Task: estimate the MACE-MPA-0 (machine-learned potential) result for Cr2C (#70).
Answer: cell volume (48 atoms) 414.3 Å³ and volume per atom 8.630 Å³

Q: What does r²SCAN give for KAgF3 (Pnma)?
A: The cell volume (Z = 4) is 321.6 Å³.

Q: What does GGA-PBE give for Ba2Mn3As4 (#23)?
A: The cell volume (36 atoms) is 862.6 Å³.

Q: What does LDA give for antifluorite Be2C?
A: The cell volume is 77.76 Å³, the number of formula units Z is 4 and the volume per atom is 6.480 Å³.

Q: What does PET-OMAD-S (machine-learned potential) give for In8N3As4Sb (#156)?
A: The cell volume (Z = 1) is 379.7 Å³.

Q: What does GGA-PBEsol give for Au?
A: The cell volume is 68.07 Å³ and the number of atoms in the cell is 4.

Task: estimate the MACE-MPA-0+D3(BJ) (machine-learned potential) result for ilmenite-type MgGeO3 (#148).
Answer: cell volume (hexagonal axes) 295.9 Å³, number of formula units Z 6 and volume per atom 9.862 Å³

Q: What does MACE-MPA-0 (machine-learned potential) give for Sc2AsTe (C2/m)?
A: The cell volume (Z = 2) is 184.4 Å³.